DFT results

At the hybrid DFT (HSE06) level, BaNa2O2 (space group I-42d) shows a magnetic moment of 0.00 μB/formula unit.
At the HSE06+D3(BJ) level, NbSnVS6 (space group R3) (remark: another spin order may be lower) shows a magnetic moment of 1.12 μB/formula unit.
According to r2SCAN+rVV10, MnRbTe2 (space group I-4m2) has a magnetic moment of 4.0 μB/formula unit.
According to DFT (r2SCAN), AgGdLa2 (space group I4/mmm) (remark: another spin order may be lower) has a magnetic moment of 8.5 μB/formula unit.
According to WC, CoMoTi2 (space group P4/mmm) (remark: doubtful) has a magnetic moment of 0.20 μB/formula unit.
According to DFT (r2SCAN), NiFeB2 (space group Amm2) (remark: other calculations of this phase find no net moment) has a magnetic moment of 1.33 μB/formula unit.
At the DFT (r2SCAN) level, boron subphosphide (B6P) (space group R-3m) shows a magnetic moment of 0.00 μB/formula unit.
According to DFT (r2SCAN), Ru2Al4Si (space group Pnma) has a magnetic moment of 0.00 μB/formula unit.
At the r2SCAN0 level, Sc15Mg8SbO32 (space group R-3m) shows a magnetic moment of 0.00 μB/formula unit.
At the r2SCAN+rVV10 level, BePO3F (space group P2221) shows a magnetic moment of 0.00 μB/formula unit.
At the DFT (r2SCAN) level, W2La2O9 (space group P-1) shows a magnetic moment of 0.00 μB/formula unit.
According to r2SCAN+D4, GaGeS2 (space group P-3m1) has a magnetic moment of 0.00 μB/formula unit.
At the DFT (r2SCAN) level, MoTa4As4 (space group I4/m) shows a magnetic moment of 0.00 μB/formula unit.
According to rev-vdW-DF2, MoClI3 (space group P63mc) (remark: another spin order may be lower) has a magnetic moment of 2.0 μB/formula unit.
According to r2SCANh, Al2MgGeN4 (space group I-42m) has a magnetic moment of 0.00 μB/formula unit.
At the PBE+D3(BJ) level, β-titanium trichloride shows a magnetic moment of 0.16 μB/formula unit.